Computed values

Task: estimate the HSE06 result for BaPd2Zn (R-3m).
Answer: cell volume (hexagonal axes) 285.3 Å³ and number of atoms in the cell 12

Task: estimate the PET-OMAD-S (machine-learned potential) result for Rb4Br3Cl (Pm-3m).
Answer: cell volume 311.3 Å³ and number of formula units Z 1

Task: estimate the PBEsol result for Si$_6$VW$_2$ (Fmmm).
Answer: cell volume 471.9 Å³ and number of atoms in the cell 36

Q: What does HSE06 give for Pt$_2$Ta (I4/mmm)?
A: The cell volume (6 atoms) is 96.32 Å³.

Task: estimate the SCAN result for B2 HfRu (Pm-3m).
Answer: cell volume 33.04 Å³ and number of formula units Z 1

Task: estimate the r²SCAN+rVV10 result for Ag$_2$Bi$_4$La$_2$Pd (Amm2).
Answer: cell volume (Z = 4) 950.0 Å³

Task: estimate the WC result for GeLaZn (P6$_3$/mmc).
Answer: cell volume 134.5 Å³, number of formula units Z 2 and volume per atom 22.41 Å³

Task: estimate the MACE-MPA-0 (machine-learned potential) result for C$_2$Ge$_5$Si$_6$Sn (R3m).
Answer: cell volume (hexagonal axes) 812.9 Å³ and number of formula units Z 3

Task: estimate the PBE result for FeSi-type AuBe.
Answer: cell volume 104.7 Å³ and number of formula units Z 4

Q: What does r²SCAN+U give for LiCoPO4 (Cc)?
A: The cell volume (Z = 4) is 336.0 Å³.

Q: What does r2SCAN give for CuPd$_2$RbS$_4$ (C2/m)?
A: The cell volume (Z = 2) is 402.4 Å³.

Q: What does PET-OMat-S (machine-learned potential) give for RuCo4Ni5 (P3m1)?
A: The cell volume is 112.2 Å³ and the number of formula units Z is 1.

Task: estimate the r2SCAN result for cubic antiperovskite OPbSr$_3$.
Answer: cell volume 137.9 Å³ and number of formula units Z 1

Task: estimate the vdW-DF2 result for Cr$_2$HgS$_4$ (Fd$\bar{3}$m).
Answer: cell volume (56 atoms) 1198 Å³ and volume per atom 21.40 Å³

Q: What does PBEsol give for Cu$_3$ScSe$_3$ (R$\bar{3}$)?
A: The cell volume (hexagonal axes, 42 atoms) is 748.8 Å³.

Task: estimate the PBEsol result for spinel CoNi$_2$S$_4$.
Answer: cell volume 789.0 Å³ and number of atoms in the cell 56